DFT results

When LiHC2O2 (space group P-1) is calculated with r2SCAN meta-GGA, the electron effective mass me* at 18° to [10−1] is 2.6 m_e, the electron effective mass me* at 31° to [101] is 3.6 m_e and the electron effective mass me* (12° off the b-axis) is 14 m_e.
We ran r2SCAN meta-GGA on RbPb2YF8 (space group Pmmm) and found that its b-axis electron effective mass is 0.56 m_e, its electron m* (∥ c) is 0.58 m_e and its electron effective mass me* along the a direction is 0.58 m_e.
We ran r2SCAN+rVV10 on Bi(AsF6)F2 (space group P2_1/m, No. 11) and found that its effective electron mass m*e (∥ [101]) is 0.86 m_e, its b-axis electron effective mass is 0.92 m_e and its electron effective mass me* at 6° to [10−1] is 1.4 m_e.
We ran r2SCAN+rVV10 on TlRuCl6 (space group R-3m) and found that its me* (∥ ab) is 12 m_e and its electron m* (∥ c) is 4.6 m_e.
We ran r2SCAN+U on Ni(SO4)2 (space group R3, No. 146) and found that its me* (∥ ab) is 10 m_e and its electron m* (∥ c) is 9.9 m_e.
We ran r2SCAN+rVV10 on Cu2CdGeTe3Se (space group Cm) and found that its electron m* at 15° relative to the a axis is 0.18 m_e, its b-axis electron effective mass is 0.19 m_e and its electron effective mass at 15° from c* is 0.26 m_e.
When strontium monoaluminate (SrAl2O4) (space group Ama2, No. 40) is calculated with r2SCAN meta-GGA, the electron m* (∥ c) is 0.45 m_e, the electron effective mass me* along the a direction is 0.47 m_e and the b-axis electron effective mass is 0.48 m_e.
We ran r2SCAN+rVV10 on ZrSnBr6 (space group C2/m, No. 12) and found that its electron effective mass me* at 2° to [101] is 0.55 m_e, its electron effective mass me* at 3° to [10−1] is 5.5 m_e and its b-axis electron effective mass is 8.6 m_e.